SrCaAu3Ag [C2] / PBEsol / unit-cell volume 558.8 Å³ / number of formula units Z 4
LiTcO4·3H2O [P6_3mc] / r2SCAN+rVV10 / unit cell volume 277.8 Å³ / number of atoms in the cell 30
Hf3WO8 [Cmmm] / PBE / unit cell volume 298.8 Å³ / number of formula units Z 2
NbMo2CrN4 [P3m1] / PBEsol / unit cell volume (8 atoms) 76.29 Å³
Mg2MnN2 [I4/mmm] / r²SCAN / volume of the conventional unit cell (Z = 2) 118.5 Å³ / volume per atom 11.85 Å³
Ge2S3Se [P-3m1] / r2SCAN+D3(BJ) / cell volume V 246.6 Å³ / number of formula units Z 2
RbBiTe2 [R-3m] / r²SCAN / volume of the unit cell (hexagonal axes) 470.5 Å³ / number of atoms in the cell 12 / volume per atom 39.21 Å³
reedmergnerite (NaSi3BO8) / PBEsol, at 300 K with vibrations, on the crystal relaxed again in that / volume of the unit cell (Z = 2) 302.4 Å³
FePdPt [Imm2] / PBE / unit-cell volume 87.24 Å³ / number of atoms in the cell 6
Mg3InC [Pm-3m] / PBE / volume of the conventional unit cell 94.72 Å³ / number of atoms in the cell 5 / volume per atom 18.94 Å³
Cs2InBiBr4Cl2 [I4/mmm] / PBE / conventional cell volume 823.4 Å³ / number of atoms in the cell 20
LaCu2Ga2 [P4/nmm] / r²SCAN / cell volume (Z = 2) 183.2 Å³